With HSEsol, we obtain for KTaO3 [Pm-3m, no. 221] a magnetization M of 0.00 μ_B/atom.

Calculations on Sc3P [Pnma, no. 62] with r²SCAN+rVV10 yield a magnetization M of 0.00 μ_B/atom.

With HSE06 hybrid DFT, we obtain for ScAlO3 perovskite a magnetization M of 0.00 μ_B/atom.

With DFT (PBEsol), we obtain for UZrN2 [R-3m, no. 166] a magnetization M of 0.00 μ_B/atom.

With r²SCAN+U, we obtain for Li4AgCrCl8 [Cmmm, no. 65] a magnetization M of 0.21 μ_B/atom.

With r2SCAN meta-GGA, we obtain for popovite (Cu5O2(AsO4)2) a magnetization M of 0.00 μ_B/atom.

With r2SCAN meta-GGA, we obtain for VOs7 [P-6m2, no. 187] (remark: the magnetic order is undecided) a magnetization M of 0.00 μ_B/atom.

Calculations on VMnIr2 [Pmm2, no. 25] with r2SCAN meta-GGA yield a magnetization M of 0.00 μ_B/atom.

Calculations on BiGeRuO6 [P312] with r²SCAN+rVV10 yield a magnetization M of 0.00 μ_B/atom.

Calculations on BaLa2MnO6 [C2/m, no. 12] with r²SCAN+U (remark: the magnetic order is undecided) yield a magnetization M of 0.30 μ_B/atom.

Calculations on FeRh4Si2 [R-3m, no. 166] with OFR2 yield a magnetization M of 0.58 μ_B/atom.

With r²SCAN+rVV10, we obtain for CsTlPaBr6 [P-31c, no. 163] a magnetization M of 0.11 μ_B/atom.

With vdW-DF2, we obtain for MnSn2 [I4/mcm, no. 140] (remark: in its own antiferromagnetic order) a magnetization M of 0.00 μ_B/atom.

With DFT (PBEsol), we obtain for RhPt2Zn [R-3m, no. 166] a magnetization M of 0.12 μ_B/atom.

Calculations on Co4NiPt3 [Immm, no. 71] with r2SCAN meta-GGA yield a magnetization M of 1.21 μ_B/atom.

Calculations on Na8Si7O18 [R-3m, no. 166] with r2SCAN meta-GGA yield a magnetization M of 0.00 μ_B/atom.